* NaZnInCl6 (P-31c): r2SCAN+rVV10 magnitude of e²qQ/h at the Zn site 0.155 MHz, Zn NQR frequency ν_NQR (highest line) 0.046 MHz, Vzz at the In nucleus 1.02 ×10²¹ V/m², In-site field-gradient asymmetry parameter 0.00, magnitude of e²qQ/h at the In site 19.1 MHz, In NQR frequency ν_NQR (highest line) 3.18 MHz
* Zr5PdSb3 (P63/mcm): DFT (r2SCAN) magnitude of e²qQ/h at the Sb site 45.0 MHz, Sb NQR frequency ν_NQR (highest line) 13.2 MHz
* Cs2ScTe3O12 (R-3m): DFT (r2SCAN) magnitude of e²qQ/h at the Sc site 8.03 MHz, Sc NQR frequency ν_NQR (highest line) 1.72 MHz, Vzz at the Te nucleus -23.3 ×10²¹ V/m², Te-site field-gradient asymmetry parameter 0.22
* Hf3Au2In3 (P-62m): DFT (r2SCAN) magnitude of e²qQ/h at the In site 167 MHz, In NQR frequency ν_NQR (highest line) 26.0 MHz
* ScNi3Ge2 (P6/mmm): DFT (r2SCAN) magnitude of e²qQ/h at the Ni site 6.25 MHz, Ni NQR frequency ν_NQR (highest line) 3.15 MHz, Vzz at the Ge nucleus -11.6 ×10²¹ V/m², Ge-site field-gradient asymmetry parameter 0.00, magnitude of e²qQ/h at the Ge site 55.0 MHz, Ge NQR frequency ν_NQR (highest line) 9.17 MHz
* Ba2Pd6InSn (C2/m): DFT (r2SCAN) magnitude of e²qQ/h at the In site 456 MHz, In NQR frequency ν_NQR (highest line) 76.0 MHz, Vzz at the Sn nucleus -19.7 ×10²¹ V/m², Sn-site field-gradient asymmetry parameter 0.06
* Ti2NiZn3 (P6/mmm): DFT (r2SCAN) magnitude of e²qQ/h at the Zn site 18.6 MHz, Zn NQR frequency ν_NQR (highest line) 5.33 MHz
* K2Ti(IO3)6 (R-3): DFT (r2SCAN) magnitude of e²qQ/h at the Ti site 1.65 MHz, Ti NQR frequency ν_NQR (highest line) 0.355 MHz, Vzz at the I nucleus -57.1 ×10²¹ V/m², I-site field-gradient asymmetry parameter 0.37, magnitude of e²qQ/h at the I site 949 MHz, I NQR frequency ν_NQR (highest line) 277 MHz
* CaNiP2O7 (P-1): r2SCAN+U magnitude of e²qQ/h at the Ni site 3.10 MHz, Ni NQR frequency ν_NQR (highest line) 1.77 MHz
* C12H22N2O2S2 (P-1): r2SCAN+rVV10 magnitude of e²qQ/h at the N site 4.38 MHz, N NQR frequency ν_NQR (highest line) 3.30 MHz, Vzz at the S nucleus -26.1 ×10²¹ V/m², S-site field-gradient asymmetry parameter 0.62, magnitude of e²qQ/h at the S site 43.8 MHz, S NQR frequency ν_NQR (highest line) 23.3 MHz
* SrZn3Al (I4mm): DFT (r2SCAN) magnitude of e²qQ/h at the Al site 2.38 MHz, Al NQR frequency ν_NQR (highest line) 0.714 MHz
* mercury(II) bromide iodide (HgIBr) (Cmc21): r2SCAN+rVV10 magnitude of e²qQ/h at the Br site 317 MHz, Br NQR frequency ν_NQR (highest line) 159 MHz
* BaSrAu (Pbca): DFT (r2SCAN) magnitude of e²qQ/h at the Sr site 35.5 MHz, Sr NQR frequency ν_NQR (highest line) 5.88 MHz
* Zn2NCl (Pna21): DFT (r2SCAN) magnitude of e²qQ/h at the Cl site 8.95 MHz, Cl NQR frequency ν_NQR (highest line) 5.13 MHz
* TiNi4Si2 (P42/mnm): DFT (r2SCAN) magnitude of e²qQ/h at the Ni site 6.95 MHz, Ni NQR frequency ν_NQR (highest line) 3.56 MHz, Vzz at the Si nucleus 1.97 ×10²¹ V/m², Si-site field-gradient asymmetry parameter 0.72
* Na2ZnInF8 (P2/m): DFT (r2SCAN) magnitude of e²qQ/h at the Zn site 23.4 MHz, Zn NQR frequency ν_NQR (highest line) 7.02 MHz, Vzz at the In nucleus 13.8 ×10²¹ V/m², In-site field-gradient asymmetry parameter 0.84, magnitude of e²qQ/h at the In site 258 MHz, In NQR frequency ν_NQR (highest line) 40.5 MHz
* BiXeF7 (P21/c): r2SCAN+rVV10 magnitude of e²qQ/h at the Xe site 718 MHz, Xe NQR frequency ν_NQR (highest line) 359 MHz
* ZnGa2AlAs4 (I-42m): DFT (r2SCAN) magnitude of e²qQ/h at the Ga site 1.14 MHz, Ga NQR frequency ν_NQR (highest line) 0.568 MHz, Vzz at the Al nucleus -0.28 ×10²¹ V/m², Al-site field-gradient asymmetry parameter 0.00, magnitude of e²qQ/h at the Al site 0.996 MHz, Al NQR frequency ν_NQR (highest line) 0.299 MHz
* orthorhombic perovskite CaCoO3: r2SCAN+U magnitude of e²qQ/h at the Co site 96.2 MHz, Co NQR frequency ν_NQR (highest line) 20.6 MHz
* Sc2ZrPtO (P4/mmm): DFT (r2SCAN) magnitude of e²qQ/h at the Zr site 0.697 MHz, Zr NQR frequency ν_NQR (highest line) 0.209 MHz, Vzz at the O nucleus 0.84 ×10²¹ V/m², O-site field-gradient asymmetry parameter 0.00, magnitude of e²qQ/h at the O site 0.523 MHz, O NQR frequency ν_NQR (highest line) 0.157 MHz
* Y3Ru2Pd (P4/mmm): DFT (r2SCAN) magnitude of e²qQ/h at the Pd site 92.3 MHz, Pd NQR frequency ν_NQR (highest line) 27.7 MHz
* Li2Al2Si3O10·2H2O (Fdd2): DFT (r2SCAN) magnitude of e²qQ/h at the Al site 2.60 MHz, Al NQR frequency ν_NQR (highest line) 0.714 MHz
* CoNiP (Pnma): DFT (r2SCAN) magnitude of e²qQ/h at the Ni site 4.63 MHz, Ni NQR frequency ν_NQR (highest line) 2.51 MHz, Vzz at the P nucleus -1.05 ×10²¹ V/m², P-site field-gradient asymmetry parameter 0.57
* Rh2CdGa (P4/mmm): DFT (r2SCAN) magnitude of e²qQ/h at the Ga site 4.99 MHz, Ga NQR frequency ν_NQR (highest line) 2.50 MHz
* NiMn2Cl6 (C2/m): r2SCAN+U+rVV10 magnitude of e²qQ/h at the Mn site 7.15 MHz, Mn NQR frequency ν_NQR (highest line) 2.09 MHz
* RbLi2ScSb2 (P-3m1): r2SCAN+rVV10 magnitude of e²qQ/h at the Li site 0.131 MHz, Li NQR frequency ν_NQR (highest line) 0.065 MHz, Vzz at the Sc nucleus 0.113 ×10²¹ V/m², Sc-site field-gradient asymmetry parameter 0.00, magnitude of e²qQ/h at the Sc site 0.603 MHz, Sc NQR frequency ν_NQR (highest line) 0.129 MHz
* Rb2GeBr5Cl (I4mm): r2SCAN+rVV10 magnitude of e²qQ/h at the Ge site 0.685 MHz, Ge NQR frequency ν_NQR (highest line) 0.114 MHz, Vzz at the Cl nucleus 20.2 ×10²¹ V/m², Cl-site field-gradient asymmetry parameter 0.00, magnitude of e²qQ/h at the Cl site 40.0 MHz, Cl NQR frequency ν_NQR (highest line) 20.0 MHz
* ZrCu2Al5 (I4/mmm): DFT (r2SCAN) magnitude of e²qQ/h at the Cu site 4.09 MHz, Cu NQR frequency ν_NQR (highest line) 2.04 MHz
* KLiCuI3 (P21/m): r2SCAN+rVV10 magnitude of e²qQ/h at the Li site 0.019 MHz, Li NQR frequency ν_NQR (highest line) 0.009 MHz, Vzz at the Cu nucleus -1.28 ×10²¹ V/m², Cu-site field-gradient asymmetry parameter 0.21, magnitude of e²qQ/h at the Cu site 6.78 MHz, Cu NQR frequency ν_NQR (highest line) 3.42 MHz
* CaMoNiP2 (I-4m2): DFT (r2SCAN) magnitude of e²qQ/h at the Mo site 1.93 MHz, Mo NQR frequency ν_NQR (highest line) 0.578 MHz, Vzz at the Ni nucleus 1.93 ×10²¹ V/m², Ni-site field-gradient asymmetry parameter 0.00, magnitude of e²qQ/h at the Ni site 7.56 MHz, Ni NQR frequency ν_NQR (highest line) 3.78 MHz
* Sr2VO3(PO4) (Cm): DFT (r2SCAN) magnitude of e²qQ/h at the V site 4.14 MHz, V NQR frequency ν_NQR (highest line) 0.886 MHz, Vzz at the P nucleus 4.85 ×10²¹ V/m², P-site field-gradient asymmetry parameter 0.12
* HfTi4Ta (C2/m): DFT (r2SCAN) magnitude of e²qQ/h at the Ta site 1043 MHz, Ta NQR frequency ν_NQR (highest line) 223 MHz